Simulation summary

monoclinic nickel tungstate (NiWO4) (P2/c, monoclinic) was studied in PBE+U, where its volume of the unit cell (Z = 2) equals 134.3 Å³ and its volume per atom equals 11.19 Å³. rhombohedral Fe3MnHf2 (R-3m, rhombohedral) was studied in PET-OMat-S (machine-learned potential), where its unit cell volume (hexagonal axes, 18 atoms) equals 251.8 Å³ and its volume per atom equals 13.99 Å³. Within r2SCAN, rhombohedral MgSnPb3Te5 (R3m, rhombohedral) is found to have a unit cell volume (hexagonal axes, 30 atoms) of 981.1 Å³. tetragonal Ga3NbTa4 (I4/mmm, tetragonal) was studied in PBEsol, where its unit cell volume (Z = 2) equals 263.4 Å³ and its volume per atom equals 16.46 Å³. Within MACE-MPA-0 (machine-learned potential), rhombohedral ZrHfC2 (R-3m, rhombohedral) is found to have a cell volume V (hexagonal axes) of 309.7 Å³ and a number of atoms in the cell of 24. Within HISS, CuAl3Sb2Te2 (P-4m2) is found to have a unit cell volume of 225.8 Å³ and a number of atoms in the cell of 8. Within HSE06, cubic InAgPtMg (F-43m, cubic) is found to have a unit cell volume of 281.6 Å³ and a number of formula units Z of 4. rhombohedral Co3MoSi4 (R3, rhombohedral) was studied in PET-OMat-S (machine-learned potential), where its volume of the conventional unit cell (hexagonal axes, 24 atoms) equals 290.1 Å³. Within r2SCAN, tetragonal tungsten carbide (WC) (P4/nmm, tetragonal) is found to have a conventional cell volume of 41.89 Å³ and a number of formula units Z of 2. tetragonal Sn4AuCo (P4/mmm, tetragonal) was studied in HISS, where its cell volume V equals 129.1 Å³, its number of atoms in the cell equals 6 and its volume per atom equals 21.52 Å³. Within PBEsol, Ni4GaGe3 (Pm) is found to have a unit-cell volume of 104.5 Å³, a number of atoms in the cell of 8 and a volume per atom of 13.06 Å³. Within PBEsol, monoclinic GeHf2SnSi2N8 (Pm, monoclinic) is found to have a unit cell volume of 192.6 Å³, a number of formula units Z of 1 and a volume per atom of 13.76 Å³. Within rSCAN, cubic SnIrCoMg (F-43m, cubic) is found to have a cell volume of 243.9 Å³ and a number of atoms in the cell of 16. Within PET-OMAD-S (machine-learned potential), orthorhombic calcium titanate (CaTiO3) (Amm2, orthorhombic) is found to have a unit cell volume of 115.0 Å³ and a number of atoms in the cell of 10. orthorhombic AlAgCu4Co2 (Pmm2, orthorhombic) was studied in MACE-MPA-0 (machine-learned potential), where its unit cell volume (Z = 1) equals 100.9 Å³ and its volume per atom equals 12.61 Å³. orthorhombic MoTi (Cmmm, orthorhombic) was studied in rSCAN, where its unit cell volume equals 63.12 Å³ and its number of atoms in the cell equals 4.